FeCoMn4 [P21/m], on the lattice of FeCoNi4
functional: DFT-r2SCAN
remark: doubtful
N(E) within ~0.4 eV of E_F: 1.013 states/eV per atom
spin polarization near the Fermi level: -3.11 %
largest on-site spin moment: 2.860 μB

orthorhombic CoCu3 [Cmcm], spins parallel
functional: HISS
N(E) within ~0.4 eV of E_F: 0.259 states/eV per atom
spin polarization near the Fermi level: -8.27 %
largest on-site spin moment: 1.981 μB

rhombohedral Mg3Ni2In2 [R-3m], neutral In vacancy (V_In), 28-atom cell
functional: DFT-HSE06
N(E) within ~0.4 eV of E_F: 0.298 states/eV per atom

orthorhombic Ta5Si3 [Fmmm], Au substitutional on Si (Au_Si) (10-fold site), 1 in 12
functional: TM
N(E) within ~0.4 eV of E_F: 0.318 states/eV per atom